First-principles data

[DFT (r2SCAN)] K2PtTe2 [Immm]: magnetic moment = 0.00 μB/formula unit
[DFT (r2SCAN)] Hf3CoRh2Bi3 [Pnma]: magnetic moment = 0.00 μB/formula unit
[hybrid DFT (HSE06)] ZnGaON [Pmn21]: magnetic moment = 0.00 μB/formula unit
[hybrid DFT (HSE06)] Al3H6B2C3P5O20 [P21]: magnetic moment = 0.00 μB/formula unit